Q: What does r2SCAN give for ZnInAlSe2S2 in C2?
A: The cell volume V (14 atoms) is 340.8 Å³.

Q: What does PBEsol give for GaAlN2 in P3m1?
A: The cell volume V (12 atoms) is 131.0 Å³.

Task: estimate the PBEsol result for YTiGe in P4/nmm.
Answer: cell volume V (6 atoms) 122.1 Å³

Task: estimate the PBEsol result for Al4SiGe3P4 in Cm.
Answer: cell volume V (24 atoms) 506.2 Å³

Task: estimate the r2SCAN+rVV10 result for Cu2CdSnTe4 in I-42m.
Answer: cell volume V (Z = 2) 475.5 Å³ and volume per atom 29.72 Å³

Task: estimate the r2SCAN+U result for V3O2F6 in P-1.
Answer: cell volume V 255.2 Å³, number of atoms in the cell 22 and volume per atom 11.60 Å³

Q: What does PBEsol give for TaNb3P4 in C2?
A: The cell volume V is 248.3 Å³ and the number of atoms in the cell is 16.

Q: What does BEEF-vdW give for InGa2B2Sb5 in R3m?
A: The cell volume V (hexagonal axes, 30 atoms) is 804.1 Å³ and the volume per atom is 26.80 Å³.

Q: What does r2SCAN give for ZrIrGa2 in Cmcm?
A: The cell volume V is 265.8 Å³ and the number of formula units Z is 4.

Q: What does BEEF-vdW give for Ag2HgGeS2Te2 in Fmm2?
A: The cell volume V is 950.3 Å³ and the number of atoms in the cell is 32.

Task: estimate the PBEsol result for TiW2 in P-3m1.
Answer: cell volume V (Z = 1) 46.81 Å³

Task: estimate the SevenNet-l3i5+D3(BJ) (machine-learned potential) result for SnAu2F8 in P-1.
Answer: cell volume V 174.3 Å³ and number of formula units Z 1

Task: estimate the r2SCAN+rVV10 result for Cr2RuS5 in Pmn21.
Answer: cell volume V 1030 Å³, number of formula units Z 8 and volume per atom 16.09 Å³

Task: estimate the HSE06 result for LaYCd6 in P4/mmm.
Answer: cell volume V (Z = 1) 193.5 Å³ and volume per atom 24.18 Å³

Task: estimate the PBE0 result for Na3AlP2 in Ibam.
Answer: cell volume V (24 atoms) 537.0 Å³

Task: estimate the PET-OMAD-S (machine-learned potential) result for AuZnIn in F-43m.
Answer: cell volume V (12 atoms) 246.3 Å³

Task: estimate the SevenNet-l3i5 (machine-learned potential) result for K5AgO2S in P4/mmm.
Answer: cell volume V (Z = 1) 256.9 Å³

Q: What does PBEsol give for Ti2Mo3Si4 in P21/c?
A: The cell volume V (Z = 2) is 260.3 Å³.

Q: What does r2SCAN+SOC give for SrPd2GeP in I4mm?
A: The cell volume V is 187.1 Å³ and the number of formula units Z is 2.

Q: What does PBEsol give for InGaPAs in P-4m2?
A: The cell volume V is 191.7 Å³, the number of atoms in the cell is 8 and the volume per atom is 23.96 Å³.

Task: estimate the r2SCAN result for Sr2Mn2CP2 in C2/m.
Answer: cell volume V 599.2 Å³ and number of formula units Z 4

Task: estimate the PBEsol result for GaSb in P63/mmc.
Answer: cell volume V 92.89 Å³, number of formula units Z 2 and volume per atom 23.22 Å³

Task: estimate the MACE-MPA-0+D3(BJ) (machine-learned potential) result for ScHO2 in R-3m.
Answer: cell volume V (hexagonal axes) 120.5 Å³, number of atoms in the cell 12 and volume per atom 10.04 Å³

Task: estimate the r2SCAN result for CaCuScS3 in Cmcm.
Answer: cell volume V 454.8 Å³ and number of atoms in the cell 24